DFT results

| compound | case | functional | remark | ΔE_f (charge state +1) [eV] | ΔE_f (charge state 0) [eV] | ΔE_f (charge state -1) [eV] | ΔE_f (charge state -2) [eV] | ΔE_f (charge state -3) [eV] |
|---|---|---|---|---|---|---|---|---|
| amorphous Si42.86N57.14 (at.%) | iridium substituting for silicon, site-mean value, Fermi energy at the valence band edge, chemical potentials set by face-centered cubic iridium and by elemental silicon | r2SCAN meta-GGA | the same calculation in HSE06 failed its lab check in oxides; a learned potential made the glass | 5.67 | 6.05 | 7.23 | 9.48 | 12.11 |